DFT results

According to DFT-r2SCAN, Rh₁₃Fe₃ (space group No. 38) has a hull distance of 32 meV per atom, an energy of cohesion of 5.36 eV per atom, a Fermi-level density of states of 1.03 per eV per atom, a Sommerfeld constant without mass enhancement of 39.0 mJ/(mol K²) and a density of 11.54 g/cm³.

At the DFT-r2SCAN level, Al₉Co₃Sc₂ (space group No. 63) shows a hull distance of 0.0 meV per atom, an energy of cohesion of 4.44 eV per atom, a Fermi-level density of states of 0.41 per eV per atom, a Sommerfeld constant without mass enhancement of 13.6 mJ/(mol K²) and a density of 4.13 g/cm³.

At the DFT-r2SCAN level, Sn₄PtPdCa₂ (space group No. 38) shows a hull distance of 5 meV per atom, an energy of cohesion of 4.10 eV per atom, a Fermi-level density of states of 0.31 per eV per atom, a Sommerfeld constant without mass enhancement of 5.76 mJ/(mol K²), a density of 7.67 g/cm³ and a formation energy per atom including spin-orbit coupling of -0.715 eV per atom.

At the r2SCAN+rVV10 level, As₂TeSe₆ (space group No. 12) shows a S_vib at 50 K of 52.2 J/(mol K), a S_vib at 100 K of 146.7 J/(mol K), a S_vib at 200 K of 279.9 J/(mol K), a S_vib at 298 K of 365.4 J/(mol K), a S_vib at 600 K of 519.3 J/(mol K) and a S_vib at 1000 K of 633.6 J/(mol K).

At the DFT-r2SCAN level, PdIr₂Mg₆ (space group No. 164) shows a hull distance of 24 meV per atom, an energy of cohesion of 3.59 eV per atom, a Fermi-level density of states of 0.22 per eV per atom, a Sommerfeld constant without mass enhancement of 4.68 mJ/(mol K²), a density of 7.10 g/cm³ and a formation energy per atom including spin-orbit coupling of -0.401 eV per atom.

At the DFT-r2SCAN level, tetragonal FeMnAs (space group No. 129) shows a hull distance of 4 meV per atom, an energy of cohesion of 3.88 eV per atom, a Fermi-level density of states of 0.34 per eV per atom, a Sommerfeld constant without mass enhancement of 2.40 mJ/(mol K²) and a density of 7.03 g/cm³.

According to PBEsol+DMFT, WTiSe₂Te₂ (space group No. 187) (on the lattice of NbWSe2Te2) has an electronic specific heat coefficient Cel/T of 5.874 mJ/(mol K²).

According to DFT-r2SCAN, Ag₄CaGe₂ (space group No. 65) has a hull distance of 42 meV per atom, an energy of cohesion of 3.24 eV per atom, a Fermi-level density of states of 0.31 per eV per atom, a Sommerfeld constant without mass enhancement of 5.04 mJ/(mol K²) and a density of 7.49 g/cm³.

At the r2SCAN+U+rVV10 level, Mn(H2SO4)2(HSO4)2 (space group P21/c) shows a heat capacity at 50 K and constant volume of 89 J/(mol K), a heat capacity at 100 K and constant volume of 167 J/(mol K), a heat capacity at 200 K and constant volume of 275 J/(mol K), a heat capacity at 298 K and constant volume of 356 J/(mol K), a heat capacity at 600 K and constant volume of 508 J/(mol K) and a heat capacity at 1000 K and constant volume of 586 J/(mol K).

At the DFT-r2SCAN level, MnZr₃Sc₃Te₂ (space group No. 189) shows a hull distance of 81 meV per atom, an energy of cohesion of 4.66 eV per atom, a Fermi-level density of states of 0.64 per eV per atom, a Sommerfeld constant without mass enhancement of 13.50 mJ/(mol K²), a density of 6.12 g/cm³ and a formation energy per atom including spin-orbit coupling of -0.552 eV per atom.

At the DFT-r2SCAN level, Rh₆LaGeAs₃ (space group No. 187) shows a hull distance of 0.0 meV per atom, an energy of cohesion of 5.25 eV per atom, a Fermi-level density of states of 0.50 per eV per atom, a Sommerfeld constant without mass enhancement of 13.0 mJ/(mol K²) and a density of 10.03 g/cm³.

At the DFT-r2SCAN level, CuAgCa₂F₈ (space group No. 2) shows a S_vib at 50 K of 24 J/(mol K), a S_vib at 100 K of 84 J/(mol K), a S_vib at 200 K of 208 J/(mol K), a S_vib at 298 K of 305 J/(mol K), a S_vib at 600 K of 499 J/(mol K) and a S_vib at 1000 K of 648 J/(mol K).